C3Ti2W3 (R-3m)
functional: DFT (r2SCAN)
computed bandgap energy: 0.00 eV

HfGaAl2 (Fmmm)
functional: vdW-DF2
DOS near EF (about ±0.4 eV): 0.311 states/eV per atom

Cu2InAlO4 (P2/m)
functional: MS0
average electron effective mass: 0.58 m0

CaCdPb (P-62m)
functional: DFT (r2SCAN)
PDOS(EF) of calcium 3d orbitals per eV per atom of Ca: 0.092
PDOS(EF) of cadmium 4d orbitals per eV per atom of Cd: 0.005
PDOS(EF) of lead 6s orbitals per eV per atom of Pb: 0.026
PDOS(EF) of lead 6p orbitals per eV per atom of Pb: 0.20

CaSnO3 (calcium stannate) (Imma)
functional: r²SCAN shifted to the HSE06 gap
direct optical absorption onset E_onset at 1 μm⁻¹: 4.20 eV
computed offset of the absorption onset above the band gap: 0.23 eV
direct optical absorption onset E_onset at 10 μm⁻¹: 4.91 eV
α at 589 nm (direct transitions only): 0.00 per μm
ideal solar cell efficiency η (thickness L = 0.5 μm, direct absorption): 0.0 %

ScGe3 (Cmcm)
functional: DFT (r2SCAN)
superconducting energy gap: 0.15 meV
relative variation of the superconducting energy gap Δ: 65 %
London penetration length: 45 nm
coherence length ξ: 790 nm
electronic heat capacity coefficient renormalised by electron-phonon coupling: 4.3 mJ/(K² mol of formula units)
N(EF) for both spins: 0.31 per eV per atom

amorphous Ti70B30
functional: DFT (r2SCAN)
remark: a learned potential made the glass
harmonic heat capacity at 500 K: 0.627 J g⁻¹ K⁻¹
harmonic heat capacity at 600 K: 0.641 J g⁻¹ K⁻¹

MgOSc2Y (P4/mmm)
functional: DFT (r2SCAN)
ρλ product along [001]: 18.61 10⁻¹⁶ Ω m²

C3Hf2N4Zr5 (R3m), at 4 gigapascals
functional: DFT (PBEsol)
mean atomic volume: 11.9 A^3/atom

LaMgMnSnO6 (Pc)
functional: r²SCAN+U
electric field gradient Vzz at Mg: 1.26 ×10²¹ V/m²
electric field gradient asymmetry η at the magnesium nucleus: 0.27
abs(CQ) for Mg: 6.07 MHz
highest ν_NQR(Mg): 1.80 MHz
electric field gradient Vzz at La: -14.5 ×10²¹ V/m²
electric field gradient asymmetry η at the lanthanum nucleus: 0.97

EuB6 (europium hexaboride) (Pm-3m)
functional: DFT (LDA)
bulk modulus B0: 167 GPa
experiment: bulk modulus = 167 GPa (200 K, from elastic constants)

MgCN2 (magnesium cyanamide) (R-3m)
functional: hybrid DFT (HSE06)
remark: doubtful: it includes the strain energy of another functional's geometry
formation energy per atom: -0.68 eV/atom
experiment: formation enthalpy = -61 kcal/mol (298 K)

GeMnOSe (P4/nmm)
functional: r²SCAN+rVV10 shifted to the HSE06 gap
n⊥c (λ = 589 nm): 3.34
n (E ∥ c, λ = 589 nm): 3.33

CoO8P2Ti (P-1)
functional: r²SCAN+U
K/G: 1.27
longitudinal acoustic velocity: 5.91 km/s
transverse wave speed cT: 3.66 km/s
average speed of sound: 4.04 km/s
Debye temperature TD: 531 K
glass limit of κ_lat: 1.4 W/mK

MgZnSe2 (I-42d)
functional: DFT (r2SCAN)
shear modulus: 22 GPa
Young's modulus: 59 GPa

Rb2NaZnBi2 (Ibam)
functional: r²SCAN+rVV10
closest Zn–Bi contact distance: 2.83 Å
closest Na–Bi contact distance: 3.18 Å
closest Rb–Bi contact distance: 3.65 Å

YNi (Cmcm)
functional: DFT (r2SCAN)
electric field gradient Vzz at Y: -2.27 ×10²¹ V/m²
electric field gradient asymmetry η at the yttrium nucleus: 0.56
electric field gradient Vzz at Ni: 2.62 ×10²¹ V/m²
electric field gradient asymmetry η at the nickel nucleus: 0.54
abs(CQ) for Ni: 10.3 MHz
highest ν_NQR(Ni): 5.37 MHz

Ba2Mg2SeS3 (Pmm2)
functional: r²SCAN+D3(BJ)-ATM
static relative permittivity: 12.6

(210) CoHfP surface (Pnma), terminated by P over Hf
functional: DFT (r2SCAN)
change in distance of the outermost P atoms from the slab midplane on relaxation: 0.01 Å

WSeTe/Mo0.25W0.75S2 bilayer
functional: r²SCAN+rVV10
binding energy between the layers: 17.90 meV/Å²
separation between the two sheets: 3.677 Å
potential step due to the interface dipole: -0.094 eV

TiF (titanium monofluoride), O_F in a sheet, substituted fraction x = 1/18
functional: r²SCAN+SOC
remark: doubtful
electron work function: 4.49 eV

Cl4CuLa (I4_1/amd)
functional: hybrid DFT (HSE06)
computed minimum direct energy gap: 4.28 eV
computed band-gap energy (incl. SOC): 4.20 eV
computed SOC-corrected minimum direct gap: 4.24 eV

NdTlZn (P6_3/mmc)
functional: DFT (r2SCAN)
formation energy per atom: -0.44 eV/atom

La3Zn2Si4 (C2/m)
functional: DFT (r2SCAN)
stiffness matrix element C46: -2.9 GPa